{"compound": "CaLa2Zn", "space_group": "P4/mmm", "method": "DFT (r2SCAN)", "absorption of a small sphere in water (400 to 700 nm) [μm²/μm³]": 25, "absorption of a small sphere in water (700 to 1350 nm) [μm²/μm³]": 5.2}
{"compound": "C20H22N8Pd", "space_group": "P-1", "method": "r2SCAN+rVV10 shifted to the HSE06 gap", "onset of direct absorption at 1 per μm [eV]": 3.20, "computed onset above band gap [eV]": 0.04, "onset of direct absorption at 10 per μm [eV]": 3.45, "direct absorption at 589 nm [per μm]": 0.00, "efficiency of an ideal solar cell 0.5 μm thick by direct absorption [%]": 2.7}
{"compound": "Br2Se", "space_group": "Fd-3m", "method": "r2SCAN+rVV10", "mean Bader charge (Se) [e]": 0.21, "mean Bader charge (Br) [e]": -0.11}
{"compound": "Na2PaS3", "space_group": "C2/m", "method": "DFT (r2SCAN)", "largest spin moment within a sphere [μB]": 0.93}